Simulation summary

crystal; space group; method; result
KAg2PS4; I-42m; r²SCAN+rVV10; "unit-cell volume (Z = 2) 353.4 Å³; volume per atom 22.09 Å³"
HgSiAsH; P3m1; rev-vdW-DF2; "unit-cell volume 93.53 Å³; number of atoms in the cell 4"
LiNa₃S₄; Amm2; hybrid DFT (HSE06); "unit-cell volume 412.9 Å³; number of formula units Z 2"
Sb₂TaVO₈; Cm; MACE-MPA-0 (machine-learned potential); "unit-cell volume 328.9 Å³; number of formula units Z 2"
C₆H₁₀N₄O; P1̄; HSE06+D3; "unit-cell volume 419.1 Å³; number of atoms in the cell 42"
Be6MnFeCo2Zn6; I-42m; SevenNet-l3i5 (machine-learned potential); "unit-cell volume (32 atoms) 356.6 Å³; volume per atom 11.14 Å³"
Mg2CdAu3Zn2; Immm; vdW-DF3-opt1; "unit-cell volume 272.8 Å³; number of atoms in the cell 16; volume per atom 17.05 Å³"
Ni₂SrSi₂N; I4/mmm; DFT-PBEsol; unit-cell volume (Z = 2) 170.9 Å³
TaTlO₃; Fd3̄m; r²SCAN+rVV10; "unit-cell volume 1201 Å³; number of formula units Z 16; volume per atom 15.01 Å³"
SnSc₄AsTe₂; P2/m; DFT (r2SCAN); "unit-cell volume 194.8 Å³; number of atoms in the cell 8"
CuHgF4; I4/mcm; DFT (r2SCAN); unit-cell volume (Z = 4) 308.9 Å³
Ni₄CdO₈; R3̄m; DFT (r2SCAN); "unit-cell volume (hexagonal axes) 453.2 Å³; number of atoms in the cell 39"